Hf6IrSn [R-3, rhombohedral] by r2SCAN → ⟨ε_2^inter⟩ (800–2500 nm) 43
Hf2ZrSi2 [P4/mbm, tetragonal] by r2SCAN → ⟨ε_2^inter⟩ (800–2500 nm) 28
ScPt5B [P4/mmm, tetragonal] by r2SCAN → ⟨ε_2^inter⟩ (800–2500 nm) 21
Y2VCoSi2C [Cm, monoclinic] by r2SCAN → ⟨ε_2^inter⟩ (800–2500 nm) 27